CaPbCdO2Br2 (space group Cm) was studied in DFT (r2SCAN), where its lowest zone-center optical phonon frequency (negative if imaginary) equals 47.79 cm^-1.
Within HSE06+BSE, SrGeP2O8 (space group C2/m) is found to have a binding energy of the lowest zero-momentum exciton of 1.413 eV, an optical gap (lowest bright exciton) of 5.789 eV and a refractive index at 589 nm including excitonic effects of 1.716.
Within r²SCAN+SOC, PbBi2Se2S2 (space group R-3m) is found to have a spin-orbit-induced spin splitting in the valence band of 0.00 meV, a VB spin-splitting coefficient α of 0.00 eV Å, a CB spin splitting of 0.00 meV and a spin-splitting parameter α of the conduction band of 0.00 eV Å.
Ir3Se2Te4 (space group C2/m) (uniaxial strain ε = +1.5% along [100]) was studied in r²SCAN+D3(BJ)-ATM+SOC, where its computed bandgap energy equals 0.00 eV.